{"formula": "cubic TiN(100) grown on cubic BaZrO3(100), fit 2", "xc": "r2SCAN+rVV10", "remark": "this method failed a lab check: work of separation", "ideal work of separation (W_sep) [J/m^2]": 0.912}